We ran r2SCAN+rVV10 on La8 P3 S4 Se1 (R$\bar{3}$m) and found that its energy above hull is 6 meV/atom, its cohesive energy is 5.96 eV/atom, its states at Fermi level is 0.34 per eV per atom, its unenhanced Sommerfeld coefficient is 12.8 mJ/(mol K²) and its density is 5.53 g/cm³. We ran r2SCAN+rVV10 on ordered La$_{3}$GeSe$_{0.5}$S$_{1.5}$ (C2/m) and found that its energy above hull is 24 meV/atom, its cohesive energy is 5.76 eV/atom, its states at Fermi level is 0.34 per eV per atom, its unenhanced Sommerfeld coefficient is 4.86 mJ/(mol K²) and its density is 5.77 g/cm³. When CuMo6Te6 (C2) is calculated with r2SCAN+rVV10, the energy above hull is 0.0 meV/atom, the cohesive energy is 4.48 eV/atom, the states at Fermi level is 0.31 per eV per atom, the unenhanced Sommerfeld coefficient is 9.5 mJ/(mol K²), the density is 7.27 g/cm³ and the formation energy with spin-orbit coupling is -0.231 eV/atom. When Ni9Sn2S2 (I-4m2) is calculated with DFT-r2SCAN, the energy above hull is 8 meV/atom, the cohesive energy is 4.42 eV/atom, the states at Fermi level is 0.53 per eV per atom, the unenhanced Sommerfeld coefficient is 16.4 mJ/(mol K²), the density is 8.21 g/cm³ and the formation energy with spin-orbit coupling is -0.240 eV/atom. Experimentally, Ni9Sn2S2 (tetragonal, I4/mmm) has a density of 7.992 g/cm³ (173 K, X-ray density). We ran DFT-r2SCAN on intermetallic NiPd$_{3}$Zn (C2/m) and found that its energy above hull is 41 meV/atom, its cohesive energy is 3.94 eV/atom, its states at Fermi level is 0.53 per eV per atom, its unenhanced Sommerfeld coefficient is 6.20 mJ/(mol K²) and its density is 10.68 g/cm³. We ran DFT-r2SCAN on HfMnRh4Zn2 (P4/mmm) and found that its energy above hull is 0.0 meV/atom, its cohesive energy is 4.99 eV/atom, its states at Fermi level is 0.46 per eV per atom, its unenhanced Sommerfeld coefficient is 8.56 mJ/(mol K²), its density is 11.24 g/cm³ and its formation energy with spin-orbit coupling is -0.698 eV/atom. We ran DFT-r2SCAN on ordered ZrSn$_{0.5}$Ge$_{0.5}$Te (P$\bar{4}$m2) and found that its energy above hull is 11 meV/atom, its cohesive energy is 4.67 eV/atom, its states at Fermi level is 0.16 per eV per atom, its unenhanced Sommerfeld coefficient is 1.11 mJ/(mol K²), its density is 7.52 g/cm³ and its formation energy with spin-orbit coupling is -0.822 eV/atom. We ran DFT-r2SCAN on ordered Ba$_{0.5}$Sr$_{0.5}$Cu$_{2}$ (Immm) and found that its energy above hull is 47 meV/atom, its cohesive energy is 3.24 eV/atom, its states at Fermi level is 0.38 per eV per atom, its unenhanced Sommerfeld coefficient is 2.64 mJ/(mol K²) and its density is 5.70 g/cm³.